Q: What does r2SCAN give for tetragonal TlCu4Se3 (P4/mmm, No. 123)?
A: The Tl 6s PDOS at EF (states/eV/Tl atom) is 0.034, the Tl 6p PDOS at EF (states/eV/Tl atom) is 0.040, the Cu 3d PDOS at EF (states/eV/Cu atom) is 0.29 and the Se 4p PDOS at EF (states/eV/Se atom) is 0.49.